Computed values

CdI2-type SiS2 in P-3m1
functional: rVV10
unit cell volume: 55.96 Å³
number of atoms in the cell: 3

KSbCl6 in #15
functional: r²SCAN+rVV10
cell volume V: 916.8 Å³
number of formula units Z: 4

Fe4Co2PtNi3 in #38
functional: PBEsol
unit cell volume: 224.7 Å³
number of formula units Z: 2
volume per atom: 11.23 Å³

KNaTaWO6 in #100
functional: r2SCAN
conventional cell volume (40 atoms): 483.2 Å³
volume per atom: 12.08 Å³

AlTi7N8 in #225
functional: r2SCAN
volume of the unit cell (Z = 4): 598.4 Å³
volume per atom: 9.350 Å³

TaGe in #187
functional: PBEsol
unit cell volume: 33.01 Å³
number of formula units Z: 1

BaAg2S2 in P-3m1
functional: SevenNet-0 (machine-learned potential)
unit cell volume (Z = 1): 123.5 Å³
volume per atom: 24.69 Å³

Ga5As3P2 in #44
functional: HSE06
cell volume V: 438.0 Å³
number of formula units Z: 2

ZnHg3S2Te2 in #160
functional: LDA
unit cell volume (hexagonal axes, 24 atoms): 659.2 Å³

Hg4SnSe5 in I4/mmm
functional: r2SCAN
conventional cell volume: 484.3 Å³
number of atoms in the cell: 20

Zn2SnSiP4 in #82
functional: LDA
volume of the conventional unit cell: 321.9 Å³
number of formula units Z: 2

Zr3MoC4 in #166
functional: BEEF-vdW
volume of the unit cell (hexagonal axes, 24 atoms): 295.7 Å³